DFT results

Crystal	Symmetry	System	Theory	Remark	Result
pre-perovskite PbTiO3	-	interstitial titanium	r2SCAN with HSE06 band edges	further charges may be stable	triple donor level (2+/3+) above Ev 2.14 eV; triple donor level (2+/3+) below Ec 1.38 eV; double donor level (+/2+) above Ev 3.40 eV; double donor level (+/2+) below Ec 0.11 eV
stillwellite-type LaSiBO5	P3_1, trigonal	substitutional aluminum on the silicon site	r2SCAN with HSE06 band edges	further charges may be stable	acceptor level (−/0) above Ev 1.22 eV; acceptor level (−/0) below Ec 5.96 eV
KAu(IO3)4	C2	Au vacancy	r2SCAN with HSE06 band edges	further charges may be stable	transition level (+/3+) above Ev 0.89 eV; transition level (+/3+) below Ec 2.85 eV; transition level (−/+) above Ev 1.98 eV; transition level (−/+) below Ec 1.75 eV; transition level (3−/−) above Ev 2.45 eV; transition level (3−/−) below Ec 1.29 eV
Sr7Hf(BO3)6	R-3, rhombohedral	substitutional beryllium on the boron site	hybrid DFT (HSE06)	-	donor level (0/+) above Ev 0.92 eV; donor level (0/+) below Ec 5.21 eV; acceptor level (−/0) above Ev 1.38 eV; acceptor level (−/0) below Ec 4.74 eV